Simulation summary

crystal  space group  functional  result
YSc$_3$InN$_5$  R3m, No. 160  PET-OMat-S (machine-learned potential)  unit-cell volume (hexagonal axes, Z = 3) 373.6 Å³
Hg$_3$SO$_4$  P2/c, No. 13  r2SCAN+rVV10  unit-cell volume 295.2 Å³; number of formula units Z 2
LaAgTe$_2$  P-42$_1$m, No. 113  DFT (PBEsol)  unit-cell volume 253.2 Å³; number of formula units Z 2
Ti$_3$N$_2$O  C2/m, No. 12  DFT (PBEsol)  unit-cell volume 226.0 Å³; number of atoms in the cell 24
Li$_6$V$_2$CrF$_{18}$  C2/m, No. 12  PBE+U  unit-cell volume (Z = 2) 594.0 Å³; volume per atom 11.00 Å³
In3GaTe2Se2  Cm  r2SCAN+D3(BJ)  unit-cell volume 500.5 Å³; number of atoms in the cell 16; volume per atom 31.28 Å³
Sc$_8$O$_7$N  Fm-3m, No. 225  DFT (r2SCAN)  unit-cell volume 706.6 Å³; number of atoms in the cell 64
LaRu$_2$Si$_2$  I4/mmm, No. 139  SevenNet-l3i5 (machine-learned potential)  unit-cell volume 179.4 Å³; number of formula units Z 2; volume per atom 17.94 Å³
CuHg2GaS4  I-42m  hybrid DFT (HSE06)  unit-cell volume 356.4 Å³; number of formula units Z 2; volume per atom 22.27 Å³
Ba$_2$SO  Pnnm, No. 58  hybrid DFT (HSE06)  unit-cell volume 217.7 Å³; number of atoms in the cell 8; volume per atom 27.22 Å³
Ti2OSe2  P-1  r2SCAN+rVV10  unit-cell volume (Z = 16) 1407 Å³
Zr$_2$Ni$_2$Ga  Cmmm, No. 65  DFT (PBEsol)  unit-cell volume 159.1 Å³; number of formula units Z 2